{"formula": "tetragonal Sr2MnZn2As2O2", "sg": "I4/mmm", "xc": "r2SCAN", "magnetic moment per atom [μB/atom]": 0.00}
{"formula": "tetragonal In4SnBi4", "sg": "I4/m", "xc": "r2SCAN+rVV10", "5s orbital population per In atom (occupied states)": 1.4, "In 5s-band center vs. EF (occupied states) [eV]": -4.55, "5p orbital population per In atom (occupied states)": 1.7, "5s orbital population per Sn atom (occupied states)": 1.6, "Sn 5s-band center vs. EF (occupied states) [eV]": -6.44, "5p orbital population per Sn atom (occupied states)": 2.2}
{"formula": "tetragonal SrAu2Zn6", "sg": "P4/mmm", "xc": "r2SCAN", "DOS at the Fermi level (SOC included) [per eV per atom]": 0.28}
{"formula": "orthorhombic Li6NBr3", "sg": "Ibca", "case": "bromine-site vacancy (V_Br), site 8d at 0.25 0.23 0", "xc": "DD-RSH-CAM", "charge-state transition level (+1/0) referenced to the VBM [eV]": 3.37, "charge-state transition level (+1/0) under the CBM [eV]": 1.57, "charge-state transition level (0/-1) referenced to the VBM [eV]": 4.02, "charge-state transition level (0/-1) under the CBM [eV]": 0.92}
{"formula": "orthorhombic Nb2VRu3", "sg": "Pmma", "xc": "r2SCAN", "average Nb Bader charge [e]": 1.09, "average V Bader charge [e]": 1.14, "average Ru Bader charge [e]": -1.10}
{"formula": "tetragonal Cu2CoI4", "sg": "I-42m", "xc": "HSE06", "formation energy from the elements [eV atom⁻¹]": -0.58}
{"formula": "Pd4AuB", "sg": "C2/c", "xc": "r2SCAN", "remark": "metallic, and in good metals electrons carry most of the heat", "B/G ratio": 3.61, "compressional wave velocity [km s⁻¹]": 4.36, "transverse speed of sound [km s⁻¹]": 1.96, "average sound speed v_avg [km s⁻¹]": 2.21, "Debye temperature θD [K]": 272, "minimum lattice thermal conductivity [W/mK]": 0.78}
{"formula": "cubic Rb2PdF6", "sg": "Fm-3m", "case": "fluorine-site vacancy (V_F)", "xc": "r2SCAN with HSE06 band edges", "charge-state transition level (0/-1) referenced to the VBM [eV]": 4.33, "charge-state transition level (0/-1) under the CBM [eV]": 0.28}
{"formula": "BaPt2Ga", "sg": "P63/mmc", "xc": "r2SCAN", "hyperbolic window width [eV]": 0.53, "average interband contribution to Im(ε) in the 800–2500 nm range": 27}
{"formula": "MoCrAl3Si", "sg": "C2", "xc": "r2SCAN", "mean formation energy of a set of vacancies [eV]": 1.96}
{"formula": "Na4AuTl", "sg": "Fmmm", "xc": "r2SCAN", "NN Au–Au separation [Å]": 2.74, "Na–Au nearest-neighbor distance [Å]": 3.01, "NN Tl–Tl separation [Å]": 3.06, "NN Na–Na separation [Å]": 3.19}
{"formula": "PrPdIn2", "sg": "I4mm", "xc": "r2SCAN", "volume-normalised absorption cross-section of a small spherical particle in water over 400–700 nm [μm²/μm³]": 14, "volume-normalised absorption cross-section of a small spherical particle in water over 700–1350 nm [μm²/μm³]": 4.6}